Computed values

| formula | space group | functional | result |
|---|---|---|---|
| K2PbUO6 | Fm-3m | DFT-r2SCAN | ΔE_hull 0.0 meV/atom; E_coh 5.00 eV per atom; calculated density 6.74 g cm⁻³; formation energy with SOC -2.298 eV per atom |
| C14H18N4O3 | P-1, no. 2 | r²SCAN+rVV10 | ΔE_hull 206 meV/atom; E_coh 4.75 eV per atom; calculated density 1.38 g cm⁻³ |